| Crystal | Symmetry | Method | Magnetic moment [μB per formula unit] |
|---|---|---|---|
| Al3 Fe1 Tc2 | Pmmm | revTPSS | 0.00 |
| Ca2 Sn1 Te3 | P-3m1 | r2SCAN | 0.00 |